Calculated properties

We ran DFT-r2SCAN on tetragonal Pb2Pd (I4/mcm, No. 140) and found that its conventional cell volume is 283.6 Å³ and its number of formula units Z is 4. When tetragonal Mo4W (I4/m, No. 87) is calculated with EAM (force field), the conventional cell volume is 157.2 Å³, the number of formula units Z is 2 and the volume per atom is 15.72 Å³. When Zn4Se3Te (Amm2) is calculated with Stillinger-Weber (force field), the conventional cell volume is 389.2 Å³ and the number of formula units Z is 2. We ran DFT-r2SCAN on MnNiAs6 (C2/m) and found that its conventional cell volume (Z = 4) is 596.2 Å³. We ran DFT-r2SCAN on rhombohedral Ca4O6Ru (R-3c, No. 167) and found that its conventional cell volume (hexagonal axes, 66 atoms) is 844.7 Å³. We ran SevenNet-l3i5 (machine-learned potential) on RuNiGeSi (Pm) and found that its conventional cell volume (8 atoms) is 109.7 Å³. When SbNTeO7 (C2) is calculated with DFT-r2SCAN, the conventional cell volume (20 atoms) is 289.2 Å³. We ran DFT-r2SCAN on cubic PuCmFe4 (F-43m, No. 216) and found that its conventional cell volume (24 atoms) is 395.0 Å³.